* gamma-Zn<sub>8</sub>Cu<sub>5</sub>: r²SCAN free-carrier plasma frequency 6.1 eV, rms Fermi velocity √⟨v_F²⟩ 1.14 ×10⁶ m/s, sum of the spin-up and spin-down DOS at the Fermi energy 0.14 per eV per atom, electron–phonon coupling constant λ 0.20, electron-phonon coupling parameter for transport 0.21, phonon energy at which the cumulative transport electron-phonon coupling reaches half its total 12 meV
* Au<sub>5</sub>Sr in P6/mmm, No. 191: r²SCAN free-carrier plasma frequency 6.2 eV, rms Fermi velocity √⟨v_F²⟩ 0.97 ×10⁶ m/s, sum of the spin-up and spin-down DOS at the Fermi energy 0.33 per eV per atom, electron–phonon coupling constant λ 0.50, electron-phonon coupling parameter for transport 0.50, phonon energy at which the cumulative transport electron-phonon coupling reaches half its total 5.4 meV
* rammelsbergite (nickel diarsenide): r²SCAN free-carrier plasma frequency 4.1 eV, rms Fermi velocity √⟨v_F²⟩ 0.50 ×10⁶ m/s, sum of the spin-up and spin-down DOS at the Fermi energy 0.43 per eV per atom, electron–phonon coupling constant λ 0.23, electron-phonon coupling parameter for transport 0.28, phonon energy at which the cumulative transport electron-phonon coupling reaches half its total 20 meV
* Zr6GaBi2 in P-62m: r²SCAN free-carrier plasma frequency 1.8 eV, rms Fermi velocity √⟨v_F²⟩ 0.28 ×10⁶ m/s, sum of the spin-up and spin-down DOS at the Fermi energy 0.37 per eV per atom, electron–phonon coupling constant λ 0.20, electron-phonon coupling parameter for transport 0.19, phonon energy at which the cumulative transport electron-phonon coupling reaches half its total 18 meV